Simulation summary

At the r2SCAN with HSE06 band edges level, a Li-on-Cd substitution (Li_Cd) in cubic Cd₃ZnS₄ (space group P-43m) shows a ZPL (e⁻ capture at q = 0) of 2.02 eV, a structural relaxation energy after a defect of charge 0 captures an electron of 0.62 eV, an average phonon energy for electron capture in charge state 0 of 22 meV, a lower-bound estimate of the Huang–Rhys parameter S for electron trapping in charge state 0 of 27.5, a classical NMP barrier (e⁻ capture, initial charge state 0) of 0.80 eV and a PL band maximum ħω_max for radiative capture of a CBM electron in charge state 0 of 1.40 eV.
According to r2SCAN+rVV10 with HSE06 band edges, an As-on-Se substitution (As_Se) in antifluorite disodium selenide has a zero-phonon line energy E_ZPL for capture of a hole by the defect with charge -1 of 1.88 eV, a Franck–Condon relaxation energy on hole trapping by the -1 charge state of 0.49 eV, a mean phonon energy Eph for capture of a hole by the -1 charge state of 25 meV, a lower bound on the Huang–Rhys factor S for hole capture in charge state -1 of 19.8, a classical nonradiative hole-trapping barrier (defect charge -1 before capture) of 0.99 eV and a free-to-bound emission peak (radiative hole capture, initial q = -1) of 1.39 eV.